Q: What does r2SCAN+rVV10 give for C$_{20}$H$_{13}$F$_{3}$N$_{2}$O$_{2}$ in P$\bar{1}$, No. 2?
A: The unit cell volume is 793.6 Å³, the number of atoms in the cell is 80 and the volume per atom is 9.920 Å³.

Task: estimate the PET-OMAD-S (machine-learned potential) result for Al$_{4}$As$_{2}$InP$_{3}$ in I$\bar{4}$m2, No. 119.
Answer: cell volume V (20 atoms) 446.2 Å³

Q: What does hybrid DFT (HSE06) give for La2AuCu in Pmc21?
A: The volume of the conventional unit cell is 214.8 Å³ and the number of formula units Z is 2.

Q: What does DFT (r2SCAN) give for lambda-lanthanum orthoborate?
A: The unit cell volume (20 atoms) is 248.0 Å³ and the volume per atom is 12.40 Å³.

Q: What does DFT (r2SCAN) give for NaTbO2 in R-3m?
A: The cell volume (hexagonal axes, 12 atoms) is 167.8 Å³.

Q: What does DFT (r2SCAN) give for C$_{2}$NbTa in P6$_{3}$/mmc, No. 194?
A: The unit cell volume is 89.12 Å³ and the number of formula units Z is 2.

Task: estimate the PBE+D3(BJ) result for 1T-SSeSn.
Answer: unit cell volume 72.08 Å³ and number of formula units Z 1

Task: estimate the r2SCANh result for Ba$_{2}$MnO$_{5}$Ti in Ima2, No. 46.
Answer: cell volume V 523.1 Å³ and number of atoms in the cell 36